First-principles data

r2SCAN with HSE06 band edges gives a selenium interstitial (Se_i) in Cu3PSe4 [I-42m, #121] (growth conditions most conducive to defect formation) (remark: further charges may be stable) an energy of formation for net charge 0 with the electron chemical potential at the VBM of 2.52 eV, an energy of formation for net charge -1 with the electron chemical potential at the VBM of 3.66 eV and an energy of formation for net charge -2 with the electron chemical potential at the VBM of 4.60 eV.

r2SCAN+rVV10 with HSE06 band edges gives Mg vacancy in MgCd4S5 [I-4] (in the growth that favours it most) an energy of formation for net charge +4 with the electron chemical potential at the VBM of 1.13 eV, an energy of formation for net charge +2 with the electron chemical potential at the VBM of 1.18 eV, an energy of formation for net charge 0 with the electron chemical potential at the VBM of 2.63 eV, an energy of formation for net charge -1 with the electron chemical potential at the VBM of 3.50 eV and an energy of formation for net charge -2 with the electron chemical potential at the VBM of 4.90 eV.